{"compound": "rubidium actinium plutonium selenide (Rb₃Ac₂PuSe₆)", "space_group": "C2/m", "method": "r2SCAN+rVV10", "electron density of states mass [m_e]": 11, "effective density of conduction states at 300 K [per cm³]": 9.3e+20, "distance to the next conduction band of its spin [eV]": 0.00, "distance to the conduction bottom of the other spin [eV]": 0.81, "hole density of states mass [m_e]": 15, "effective density of valence states at 300 K [per cm³]": 1.5e+21}
{"compound": "zinc palladium fluoride (Zn₂PdF₈)", "space_group": "C2/m", "method": "DFT-r2SCAN", "electron density of states mass [m_e]": 8.8, "effective density of conduction states at 300 K [per cm³]": 6.5e+20, "distance to the next conduction band [eV]": 0.13, "hole mass [m_e]": 3.9, "hole density of states mass [m_e]": 4.3, "effective density of valence states at 300 K [per cm³]": 2.2e+20}
{"compound": "cadmium manganese neptunium oxide (Cd₂MnNpO₆)", "space_group": "R3̄", "method": "r2SCAN+U", "electron density of states mass [m_e]": 2.1, "effective density of conduction states at 300 K [per cm³]": 7.4e+19, "distance to the next conduction band of its spin [eV]": 0.27, "distance to the conduction bottom of the other spin [eV]": 0.43, "hole mass [m_e]": 1.4, "hole density of states mass [m_e]": 2.0}
{"compound": "vanadium oxide (VO₂)", "space_group": "Pnma", "method": "r2SCAN+U", "electron density of states mass [m_e]": 3.9, "effective density of conduction states at 300 K [per cm³]": 1.9e+20, "distance to the next conduction band of its spin [eV]": 0.00, "distance to the conduction bottom of the other spin [eV]": 0.85, "hole mass [m_e]": 2.4, "hole density of states mass [m_e]": 4.0}
{"compound": "Ba₂YCu₂InO₇", "space_group": "P4/mmm", "method": "DFT-r2SCAN", "electron density of states mass [m_e]": 2.7, "effective density of conduction states at 300 K [per cm³]": 1.1e+20, "distance to the next conduction band of its spin [eV]": 0.00, "hole mass [m_e]": 0.53, "hole density of states mass [m_e]": 2.9, "effective density of valence states at 300 K [per cm³]": 1.2e+20}
{"compound": "KSm(SO4)2", "space_group": "P-1", "method": "DFT-r2SCAN", "electron density of states mass [m_e]": 5.6, "effective density of conduction states at 300 K [per cm³]": 3.3e+20, "distance to the next conduction band [eV]": 0.11, "hole mass [m_e]": 9.2, "hole density of states mass [m_e]": 13, "effective density of valence states at 300 K [per cm³]": 1.1e+21}
{"compound": "thallium samarium scandium telluride (Tl₃SmSc₂Te₆)", "space_group": "C2/m", "method": "r2SCAN+rVV10", "electron density of states mass [m_e]": 4.0, "effective density of conduction states at 300 K [per cm³]": 2e+20, "distance to the next conduction band [eV]": 0.03, "hole mass [m_e]": 0.21, "hole density of states mass [m_e]": 0.21, "effective density of valence states at 300 K [per cm³]": 2.4e+18}
{"compound": "C₁₅H₁₂N₂O₃", "space_group": "P2₁", "method": "r2SCAN+rVV10", "electron density of states mass [m_e]": 6.3, "effective density of conduction states at 300 K [per cm³]": 4e+20, "distance to the next conduction band [eV]": 0.00, "hole mass [m_e]": 18, "hole density of states mass [m_e]": 12, "effective density of valence states at 300 K [per cm³]": 1.1e+21}
{"compound": "magnesium tantalum rhodium antimonide (MgTa₂Rh₃Sb₃)", "space_group": "Cc", "method": "DFT-r2SCAN", "electron density of states mass [m_e]": 0.97, "effective density of conduction states at 300 K [per cm³]": 2.4e+19, "distance to the next conduction band [eV]": 0.18, "hole mass [m_e]": 1.6, "hole density of states mass [m_e]": 3.6, "effective density of valence states at 300 K [per cm³]": 1.7e+20}
{"compound": "RaTi(BO₃)₂", "space_group": "R3̄m", "method": "DFT-r2SCAN", "electron density of states mass [m_e]": 4.7, "effective density of conduction states at 300 K [per cm³]": 2.5e+20, "distance to the next conduction band [eV]": 0.33, "hole mass [m_e]": 1.6, "hole density of states mass [m_e]": 2.2, "effective density of valence states at 300 K [per cm³]": 8.3e+19}
{"compound": "Cs₃(NH₃)₄H₃", "space_group": "I4̄3d", "method": "DFT-r2SCAN", "electron density of states mass [m_e]": 2.5, "effective density of conduction states at 300 K [per cm³]": 9.8e+19, "distance to the next conduction band [eV]": 0.04, "hole mass [m_e]": 17, "hole density of states mass [m_e]": 20, "effective density of valence states at 300 K [per cm³]": 2.2e+21}
{"compound": "lanthanum bismuth oxide (La₃BiO₇)", "space_group": "Cmcm", "method": "DFT-r2SCAN", "electron density of states mass [m_e]": 0.85, "effective density of conduction states at 300 K [per cm³]": 2e+19, "distance to the next conduction band [eV]": 1.00, "hole mass [m_e]": 2.5, "hole density of states mass [m_e]": 3.1, "effective density of valence states at 300 K [per cm³]": 1.4e+20}